Computed values

| Formula | Symmetry | Case | Method | Cell volume per atom [Å³ per atom] |
|---|---|---|---|---|
| ZnPtHfMg | F-43m | (001)-plane biaxial strain: -0.75% | optB86b-vdW | 17 |